r2SCAN meta-GGA gives NaCu2O2 (space group Pnma) a D_calc of 5.11 g/cc, an energy relative to competing phases of -31 meV per atom and an E_coh per atom of 3.91 eV per atom.
r2SCAN meta-GGA gives Pt2AuAl (space group P4/mbm) a D_calc of 16.67 g/cc, an energy relative to competing phases of 101 meV per atom, an E_coh per atom of 5.17 eV per atom and an electronic density of states at the Fermi level N(E_F) of 0.14 per eV per atom.
r2SCAN+U gives a disordered solid solution of (Ni0.375Mg0.625)2V2O7 (space group P21/c) a D_calc of 3.76 g/cc and a volume in excess of the Vegard's law prediction of -0.1 %.
HSE06 hybrid DFT predicts that PbLaFeSnO6 (space group Pc) (remark: not the ground state) has a D_calc of 7.970 g/cc, an average nearest-neighbor distance ⟨d_NN⟩ of 2.117 angstrom, a lattice constant a of 5.650 angstrom, a lattice parameter b of 5.691 angstrom, a c-axis lattice parameter of 9.775 angstrom and an interaxial angle β in the conventional cell of 125.2 degrees.
r2SCAN meta-GGA gives InGaBi2O8 (space group P-1) a D_calc of 7.989 g/cc, an average nearest-neighbor distance ⟨d_NN⟩ of 2.044 angstrom, a lattice constant a of 4.862 angstrom, a lattice parameter b of 5.775 angstrom, a c-axis lattice parameter of 5.866 angstrom and a mean bond length between the Bi site and its 6 nearest neighbours of 2.102 angstrom.
r2SCAN meta-GGA predicts that ZnGeN2 (space group Pmc21) has a D_calc of 6.09 g/cc, an energy relative to competing phases of 27 meV per atom and an E_coh per atom of 4.04 eV per atom.
r2SCAN meta-GGA predicts that WFe6Ga2 (space group P-31m) has a D_calc of 9.65 g/cc, an energy relative to competing phases of 116 meV per atom, an E_coh per atom of 4.62 eV per atom and an electronic density of states at the Fermi level N(E_F) of 0.50 per eV per atom.
r2SCAN meta-GGA gives Ta2NbO8 (space group P1) a D_calc of 6.61 g/cc and an E_coh per atom of 6.95 eV per atom.
r2SCAN meta-GGA predicts that Co66B23P11 glass (remark: a learned potential made the glass) has a material density of 7.749 g/cc, an average CN of 11.475, an average bond length of 2.359 angstrom and a ΔE_f of -0.085 eV per atom.
r2SCAN meta-GGA predicts that TaIrGe (space group P4/nmm) has a D_calc of 12.99 g/cc and an average nearest-neighbor distance ⟨d_NN⟩ of 2.626 angstrom.
r2SCAN meta-GGA predicts that Pa3Al (space group I4/mmm) has a D_calc of 13.14 g/cc, an energy relative to competing phases of 32 meV per atom, an E_coh per atom of 5.81 eV per atom and an electronic density of states at the Fermi level N(E_F) of 1.59 per eV per atom.
r2SCAN meta-GGA predicts that HfMo2 (space group P63/mmc) has a D_calc of 11.43 g/cc, an energy relative to competing phases of 8 meV per atom, an E_coh per atom of 6.03 eV per atom and an electronic density of states at the Fermi level N(E_F) of 0.55 per eV per atom. Measurements on HfMo2 (phase not stated) find a density of 11.5 g/cm³ (approximate).
r2SCAN meta-GGA predicts that amorphous Ta60Hf35N5 (remark: a learned potential made the glass; some cells are partly ordered) has a material density of 14.8 g/cc.
r2SCAN+U predicts that KNa2BaFeTi3Si4O18 (space group P1) has a D_calc of 3.59 g/cc and an energy relative to competing phases of 9 meV per atom.
GGA-PBEsol gives In3N2As (space group P3m1) a D_calc of 6.513 g/cc, an average nearest-neighbor distance ⟨d_NN⟩ of 2.263 angstrom, a lattice constant a of 3.743 angstrom, a c-axis lattice parameter of 18.81 angstrom and an average distance from the In site to its first coordination shell of 2.281 angstrom.
r2SCAN+U predicts that BaMnF5 (space group P212121) has a D_calc of 4.79 g/cc and an energy relative to competing phases of -27 meV per atom.
r2SCAN meta-GGA gives YN2 (space group C2/c) a D_calc of 5.151 g/cc, an average nearest-neighbor distance ⟨d_NN⟩ of 1.637 angstrom, a lattice constant a of 6.058 angstrom, a lattice parameter b of 4.162 angstrom, a c-axis lattice parameter of 6.197 angstrom and an interaxial angle β in the conventional cell of 105.2 degrees.
r2SCAN meta-GGA predicts that Sc2SiTe (space group R-3m) has a D_calc of 4.40 g/cc, an energy relative to competing phases of 45 meV per atom, an E_coh per atom of 4.81 eV per atom and an electronic density of states at the Fermi level N(E_F) of 0.15 per eV per atom.
r2SCAN meta-GGA gives VO (space group P63/mmc) a D_calc of 5.74 g/cc, an energy relative to competing phases of 46 meV per atom and an E_coh per atom of 5.97 eV per atom. Measurements on VO (Fm-3m) find a density of 5.76 g/cm³ (288 to 298 K). Measurements on VO (cubic, Fm-3m) find a cohesive energy of 6.1555 eV per atom (0 K).
r2SCAN meta-GGA predicts that amorphous W67N28P5 (remark: a learned potential made the glass) has a material density of 15.4 g/cc.
r2SCAN meta-GGA gives FeSc3N (space group Pm-3m) a D_calc of 4.033 g/cc, an average nearest-neighbor distance ⟨d_NN⟩ of 2.374 angstrom, a lattice constant a of 4.385 angstrom and a mean bond length between the Fe site and its 12 nearest neighbours of 3.100 angstrom.
r2SCANh gives Ge23SbO48 (space group C2) a D_calc of 4.30 g/cc.
r2SCAN meta-GGA gives MgTi2 (space group I4/mmm) (nonmagnetic calculation) a D_calc of 3.53 g/cc, an E_coh per atom of 3.66 eV per atom and an electronic density of states at the Fermi level N(E_F) of 0.48 per eV per atom.
r2SCAN+rVV10 gives amorphous (Ga2O3)0.451(In2O3)0.189(ZnO)0.361 (remark: a learned potential made the glass) a material density of 5.71 g/cc.
r2SCAN meta-GGA gives K2HfO3 (space group Pnma) a D_calc of 4.79 g/cc and an E_coh per atom of 5.49 eV per atom.
r2SCAN+U+rVV10 predicts that YBiCoO6 (space group P4/nmm) has a D_calc of 7.31 g/cc, an energy relative to competing phases of 334 meV per atom and an electronic density of states at the Fermi level N(E_F) of 0.17 per eV per atom.
r2SCAN meta-GGA predicts that CsAg3Se2 (space group C2/m) has a D_calc of 6.43 g/cc, an energy relative to competing phases of -18 meV per atom and an E_coh per atom of 2.93 eV per atom.
r2SCAN meta-GGA predicts that Rb2NiSe3 (space group P21/m) (no spin) has a D_calc of 4.49 g/cc, an E_coh per atom of 2.90 eV per atom and an electronic density of states at the Fermi level N(E_F) of 0.345 per eV per atom.
a learned potential predicts that amorphous Si0.82Al0.18O1.342N0.379 has a mass density ρ_m of 2.509 g/cc, an atomic density of 75.219 atoms/nm³ and a mean coordination of the cations of 4.020.
r2SCAN meta-GGA predicts that Ba2Os3Si5 (space group Ibam) has a D_calc of 8.77 g/cc, an energy relative to competing phases of 284 meV per atom, an E_coh per atom of 5.42 eV per atom and an electronic density of states at the Fermi level N(E_F) of 0.34 per eV per atom.
r2SCAN meta-GGA gives amorphous Fe84B11Co5 (remark: a learned potential made the glass) a material density of 7.54 g/cc.
r2SCAN+rVV10 predicts that Cu2CdGeTe4 (space group I-42m) has a D_calc of 6.06 g/cc, an energy relative to competing phases of 13 meV per atom and an E_coh per atom of 3.16 eV per atom. When Cu2CdGeTe4 (I-42m) is measured, the density is 6.12 g/cm³ (stannite, 300 K, X-ray).